First-principles data

Na2Zn3(SeO3)4 (space group C2/c) / HSE06 / cell volume V: 1243 Å³ / number of atoms in the cell: 84
MoFeAs2 (space group Pmc21) / r2SCAN / cell volume V: 123.0 Å³ / number of atoms in the cell: 8